Simulation summary

Heusler MnCo2Si
functional: DFT-LDA
unit cell volume (Z = 4): 167.0 Å³

Hf2CuSi6 [Cmmm, no. 65]
functional: r2SCAN meta-GGA
cell volume V (Z = 2): 281.2 Å³

K2NiZrO4 [F-43m, no. 216]
functional: MACE-MPA-0 (machine-learned potential)
conventional cell volume (32 atoms): 706.3 Å³

Sr2Mg2PdPtSi4 [C222, no. 21]
functional: HSE06 hybrid DFT
volume of the unit cell: 390.3 Å³
number of formula units Z: 2

HfZrCoNi [Amm2, no. 38]
functional: PET-OMat-S (machine-learned potential)
unit cell volume: 129.7 Å³
number of formula units Z: 2

Zr10NbW [P-1]
functional: PET-OMat-S (machine-learned potential)
unit cell volume (12 atoms): 265.3 Å³
volume per atom: 22.11 Å³

Si3As4 [P-43m, no. 215]
functional: DFT (PBEsol)
unit-cell volume (Z = 1): 147.9 Å³

MnMo2Cl6 [P42/mmc]
functional: r²SCAN+U
cell volume V: 451.1 Å³
number of atoms in the cell: 18

CdSn2Te [I-42d, no. 122]
functional: r²SCAN+rVV10
conventional cell volume (Z = 4): 575.5 Å³
volume per atom: 35.97 Å³

orthorhombic silver indium selenide
functional: DFT (PBE)
volume of the unit cell (16 atoms): 463.7 Å³

La3Co2N4 [I4/mmm, no. 139]
functional: r2SCAN meta-GGA
unit cell volume (Z = 2): 298.8 Å³

Ca4ZnSi3 [Imm2, no. 44]
functional: r2SCAN meta-GGA
cell volume (Z = 2): 390.7 Å³
volume per atom: 24.42 Å³

HfZr32Te31 [Cm, no. 8]
functional: r2SCAN meta-GGA
unit cell volume: 3174 Å³
number of formula units Z: 2

Mg2ZrTiS6 [R3, no. 146]
functional: DFT (PBE)
volume of the conventional unit cell (hexagonal axes): 611.1 Å³
number of formula units Z: 3
volume per atom: 20.37 Å³

TlGaPBi [Cc, no. 9]
functional: r²SCAN+D3(BJ)
unit cell volume: 459.1 Å³
number of formula units Z: 4
volume per atom: 28.70 Å³

AuCuSn2 [Pmma, no. 51]
functional: DFT (PBEsol)
volume of the unit cell: 164.3 Å³
number of formula units Z: 2

Sc2Ti6As3P [Amm2, no. 38]
functional: r2SCAN meta-GGA
cell volume V (24 atoms): 397.9 Å³

CsSrCaO6Br [R3]
functional: SevenNet-l3i5 (machine-learned potential)
unit-cell volume (hexagonal axes, Z = 3): 508.1 Å³

Hf12Ga4Sn5B12 [P321]
functional: r2SCAN meta-GGA
unit-cell volume: 495.3 Å³
number of atoms in the cell: 33

Y2Sc2AlInAs6 [P2/m, no. 10]
functional: DFT (PBEsol)
cell volume V: 258.6 Å³
number of formula units Z: 1

delta-vanadyl phosphate
functional: PET-MAD-S 1.6 (machine-learned potential)
unit-cell volume (Z = 8): 727.7 Å³

TiPt3Sb5 [P1, no. 1]
functional: r²SCAN+rVV10
cell volume V (72 atoms): 1603 Å³
volume per atom: 22.26 Å³

WMoP2Sb2 [Cm, no. 8]
functional: DFT (PBEsol)
unit-cell volume (12 atoms): 214.0 Å³

ZrPtGa2 [Pnma, no. 62]
functional: r2SCAN meta-GGA
volume of the conventional unit cell (16 atoms): 267.7 Å³